{"compound": "trigonal Zr2NiPd3Al2", "space_group": "P3m1", "method": "DFT-r2SCAN", "mean Bader charge on zirconium atoms [e]": 1.74, "mean Bader charge on nickel atoms [e]": -1.37, "mean Bader charge on palladium atoms [e]": -1.75, "mean Bader charge on aluminum atoms [e]": 1.58}
{"compound": "Pa3UN7", "space_group": "Cmcm", "method": "DFT-r2SCAN", "V/N [Å³/atom]": 14}
{"compound": "InGaSb", "space_group": "P63/mmc", "method": "DFT-HSE06", "mean density of states in a window of roughly ±0.4 eV centred on E_F [states/eV per atom]": 0.357, "maximum phonon frequency at Γ (simulation cell) [1/cm]": 136.0}
{"compound": "AgCuSnSe4", "space_group": "Imma", "method": "DFT-r2SCAN", "net spin moment [μB/atom]": 0.0}
{"compound": "monoclinic Rb2HgMnBr6", "space_group": "C2/m", "method": "r2SCAN+U+rVV10", "electric field gradient (EFG) V_zz at rubidium nuclei [×10²¹ V/m²]": -2.01, "EFG asymmetry (Rb)": 0.05, "absolute value of the nuclear quadrupole coupling constant of rubidium [MHz]": 6.48, "frequency of the uppermost Rb NQR line [MHz]": 3.24, "electric field gradient (EFG) V_zz at manganese nuclei [×10²¹ V/m²]": 0.30}
{"compound": "Ba2Gd2Si4O13", "space_group": "C2/c", "system": "at 300 K", "method": "DFT-r2SCAN", "size of cubic forces relative to harmonic forces in per cent for classical thermal motion": 14, "100 × τ_4ph⁻¹/τ_total⁻¹ for heat-carrying modes": 7, "percentage of lattice thermal conductivity from wave-like tunnelling": 13}
{"compound": "Sr2MnS2F2", "space_group": "P-4m2", "method": "DFT-r2SCAN", "valence-band separation E_v1 − E_v2 within the VBM spin channel [eV]": 0.04}
{"compound": "tetragonal K5Pr4Si4O16F", "space_group": "I-4", "method": "DFT-r2SCAN", "average on-site IFC (K) [N/m]": 62, "average on-site IFC (Pr) [N/m]": 210, "average on-site IFC (Si) [N/m]": 737, "average on-site IFC (O) [N/m]": 258, "average on-site IFC (F) [N/m]": 56}
{"compound": "rhombohedral Sc4Ag2PdAl", "space_group": "R-3m", "method": "DFT-r2SCAN", "bulk modulus [GPa]": 94}
{"compound": "BaMgAgGe2", "space_group": "I-4m2", "method": "DFT-r2SCAN", "CIE 1976 lightness": 72, "a* value": 0.00, "yellowness (b*)": 3, "metric chroma C*_ab": 3}
{"compound": "rhombohedral FrLuPo2", "space_group": "R-3m", "method": "r2SCAN shifted to the HSE06 gap+SOC", "RI at 589 nm (polarization ⊥ c)": 3.80, "c-axis refractive index at 589 nm": 2.94}
{"compound": "Mg8Ni3Mn2O13", "space_group": "P1", "system": "temperature: 300", "method": "Boltzmann equation in the hybrid HSE06", "remark": "without scattering by spins", "κ_l,avg (HSE06, T = 300 K) [W/mK]": 11.7, "κ_L along the lowest-κ direction at 300 K (HSE06, BTE) [W/mK]": 11.01, "κ_ph anisotropy ratio (max/min, 300 K, HSE06-BTE)": 1.10}
{"compound": "amorphous Ge35Te27Se38", "method": "r2SCAN with HSE06's shift", "remark": "a learned potential made the glass; this method failed a lab check: Tauc gap, between like materials", "calculated Tauc band gap [eV]": 0.894}
{"compound": "BaZnAsO", "space_group": "P-3m1", "method": "DFT-r2SCAN", "CIE 1976 lightness": 58, "a* value": 1, "yellowness (b*)": -1, "metric chroma C*_ab": 2}
{"compound": "rhombohedral La2Rh3Au", "space_group": "R-3m", "method": "DFT-r2SCAN", "interband contribution to ε_2 at 0.5 eV": 48, "interband contribution to ε_2 at 0.75 eV": 42, "interband contribution to ε_2 at 1 eV": 37, "interband contribution to ε_2 at 1.25 eV": 41, "interband contribution to ε_2 at 1.5 eV": 40, "interband contribution to ε_2 at 2 eV": 21}
{"compound": "cubic NiB32As32", "space_group": "P-43m", "system": "hydrogen interstitial defect", "method": "r2SCAN, against HSE06's band edges", "donor energy level below the bottom of the conduction band [eV]": 1.28, "acceptor ionisation energy (E_A − E_V) [eV]": 1.24, "deepest defect transition level, from the nearer of the VBM and CBM [eV]": 0.49, "H⁺ interstitial formation energy at the valence band edge [eV]": 1.68}